First-principles data

NaSbTe2 (Cc) was studied in r2SCAN meta-GGA, where its total spin moment equals 0.00 μB per formula unit.
Within r2SCAN meta-GGA, K2RuI6 (Fm-3m) (remark: another spin order may be lower) is found to have a total magnetic moment of 2.00 μB/formula unit.
HoTlS2 (R-3m) was studied in WC (remark: not the ground state), where its total magnetic moment equals 3.95 μB per formula unit.
KNaBaMgI6 (Cc) was studied in r2SCAN meta-GGA, where its magnetic moment equals 0.00 μB per formula unit.
Within r2SCAN+rVV10, CaSn2As2 (R-3m) is found to have a magnetic moment per formula unit of 0.00 μB.
LuScTi4Ni8Pd10 (P4mm) was studied in r2SCAN meta-GGA, where its net magnetic moment equals 0.00 μB/formula unit.
Within r2SCAN+rVV10, tritin tetroxide (P42/mbc) is found to have a total magnetic moment per formula unit of 0.00 μB.
Within r2SCAN meta-GGA, NaPdIn2Pb2 (Cmcm) is found to have a magnetic moment of 0.00 μB/formula unit.
TlZn2(BO3)Br2 (R3) was studied in r2SCAN meta-GGA, where its total spin moment equals 0.00 μB/formula unit.
cerium hexaboride (Pm-3m) was studied in optB88-vdW (remark: in its own antiferromagnetic order), where its net magnetic moment equals 0.00 μB per formula unit.
V2Co3Al (P4/mmm) was studied in DFT (PBEsol) (remark: another spin order may be lower), where its total magnetic moment equals 3.82 μB/formula unit.
In5Pb (Cmmm) was studied in r2SCAN meta-GGA, where its net magnetic moment equals 0.00 μB/formula unit.
Within r2SCAN+rVV10, Cs2LiScCl6 (P-3m1) is found to have a total magnetic moment of 0.00 μB per formula unit.
Within r2SCAN meta-GGA, KCu4Se3 (P4/mmm) is found to have a total magnetic moment of 0.00 μB per formula unit.
Within r2SCAN+rVV10, Sr2SiSe2S2 (Ama2) is found to have a magnetic moment of 0.00 μB/formula unit.
Cd2AsCl2 (P21/c) was studied in r2SCAN meta-GGA, where its magnetic moment equals 0.00 μB per formula unit.